Computed values

At the HSE06 level, Sr2AlBiO6 in I4/m shows a unit cell volume of 248.1 Å³ and a number of atoms in the cell of 20.
At the LDA level, Ba2GeS3 in C2/c, No. 15 shows a cell volume (Z = 4) of 659.1 Å³.
According to SevenNet-l3i5 (machine-learned potential), RhCu2Al4 in R-3m, No. 166 has a unit cell volume (hexagonal axes) of 306.0 Å³ and a number of atoms in the cell of 21.
According to r2SCAN+rVV10, YP12I3 in P21/m, No. 11 has a cell volume of 1553 Å³ and a number of formula units Z of 4.